Calculated properties

TiSnTe2 (titanium tin telluride) (R-3m) was studied in r2SCAN+rVV10, where its Ti 3d partial density of states at the Fermi level per eV per Ti atom equals 1.34, its Sn 5s partial density of states at the Fermi level per eV per Sn atom equals 0.063, its Sn 5p partial density of states at the Fermi level per eV per Sn atom equals 0.49, its Te 5s partial density of states at the Fermi level per eV per Te atom equals 0.009 and its Te 5p partial density of states at the Fermi level per eV per Te atom equals 0.16. ScRhPtCu (Pmmm) was studied in r2SCAN, where its Sc 3d partial density of states at the Fermi level per eV per Sc atom equals 0.33, its Rh 4d partial density of states at the Fermi level per eV per Rh atom equals 0.70, its Pt 5d partial density of states at the Fermi level per eV per Pt atom equals 0.27 and its Cu 3d partial density of states at the Fermi level per eV per Cu atom equals 0.16.